orthorhombic InS (indium monosulfide) (space group Pnnm), T = 600 K | DFT-r2SCAN | lattice thermal conductivity (a): 1.5 W/(m K) | lattice thermal conductivity (b): 3.1 W/(m K) | lattice thermal conductivity (c): 4.1 W/(m K)
orthorhombic RhLi₃H₄ (space group Cmcm), T = 300 K | DFT-r2SCAN | lattice thermal conductivity: 3.4 W/(m K) | isotopically pure lattice thermal conductivity: 3.5 W/(m K) | lattice thermal conductivity in 100 nm grains: 2.8 W/(m K) | lattice thermal diffusivity: 1.4 mm²/s | isochoric heat capacity: 2.54 MJ/(m³ K)
tetragonal Be₄CdTe₅ (space group I4̄m2), T = 600 K | r2SCAN+rVV10 | lattice thermal conductivity: 4.9 W/(m K) | isotopically pure lattice thermal conductivity: 5.1 W/(m K) | lattice thermal conductivity in 100 nm grains: 3.4 W/(m K) | lattice thermal diffusivity: 3.0 mm²/s | isochoric heat capacity: 1.62 MJ/(m³ K) | heat capacity weighted anharmonic linewidth percent of frequency: 1.7
monoclinic PtCoNd₂O₆ (space group P2₁/c), T = 300 K | r2SCAN+U | lattice thermal conductivity: 5.5 W/(m K) | isotopically pure lattice thermal conductivity: 5.6 W/(m K) | lattice thermal conductivity in 100 nm grains: 3.6 W/(m K) | lattice thermal diffusivity: 2.0 mm²/s | isochoric heat capacity: 2.71 MJ/(m³ K) | heat capacity weighted anharmonic linewidth percent of frequency: 2.1
orthorhombic Zn₃LaAs₃ (space group Pnma), T = 300 K | DFT-r2SCAN | lattice thermal conductivity: 1.8 W/(m K) | isotopically pure lattice thermal conductivity: 1.9 W/(m K) | lattice thermal conductivity in 100 nm grains: 1.3 W/(m K) | lattice thermal diffusivity: 0.99 mm²/s | isochoric heat capacity: 1.86 MJ/(m³ K) | heat capacity weighted anharmonic linewidth percent of frequency: 2.7
monoclinic ZrSc₃O₆ (space group P2₁/m), T = 600 K | DFT-r2SCAN (remark: metallic, and in good metals electrons carry most of the heat; the lattice part leaves out scattering by electrons, so may be too high) | lattice thermal conductivity: 4.7 W/(m K) | isotopically pure lattice thermal conductivity: 4.7 W/(m K) | lattice thermal conductivity in 100 nm grains: 4.0 W/(m K) | lattice thermal diffusivity: 1.3 mm²/s | isochoric heat capacity: 3.49 MJ/(m³ K) | heat capacity weighted anharmonic linewidth percent of frequency: 2.7
triclinic CuWO₄ (copper(II) tungstate) (space group P1̄), T = 600 K | DFT-r2SCAN | lattice thermal conductivity: 3.0 W/(m K) | isotopically pure lattice thermal conductivity: 3.0 W/(m K) | lattice thermal conductivity in 100 nm grains: 2.4 W/(m K) | lattice thermal diffusivity: 0.97 mm²/s | isochoric heat capacity: 3.11 MJ/(m³ K) | heat capacity weighted anharmonic linewidth percent of frequency: 4.4
orthorhombic MnCu₃Se₂S₂ (space group Cmm2), T = 300 K | DFT-r2SCAN | lattice thermal conductivity (a): 4.8 W/(m K) | lattice thermal conductivity (b): 5.3 W/(m K) | lattice thermal conductivity (c): 5.0 W/(m K)